DFT results

r²SCAN gives C2N2NbZr3 (R-3m) a distance to the convex hull of 6 meV atom⁻¹, an E_coh per atom of 7.45 eV atom⁻¹, an electronic density of states at the Fermi level N(EF) of 0.30 per eV per atom, a γ_band of 5.60 mJ/(mol K²) and a crystal density of 7.18 g/cm³. PBEsol+DMFT gives C4Nb2SiTa (P3m1) (P3m1-type order, 40% pairs of dissimilar atoms) an electronic specific-heat coefficient γ of 10.448 mJ/(mol K²).